Simulation summary

compound & symmetry & method & remark & relative energy vs. the Cmcm polymorph [meV per atom] \\
\hline
PuPt & Pm-3m & LDA & doubtful: it includes the strain energy of another functional's geometry & 45.74 \\